Computed values

* intermetallic RhPt₂Sn (space group No. 123): PBEsol+DMFT calculated band gap 0.00 eV
* Sr₄GaNbO₈ (strontium gallium niobium oxide) (space group No. 14): HSE06 calculated band gap 4.75 eV
* C₃H₅N₄NaO₆ (space group No. 14): HSE06 calculated band gap 4.64 eV
* YLu₃B₄ (yttrium lutetium boride) (space group No. 8): HSE06 calculated band gap 0.00 eV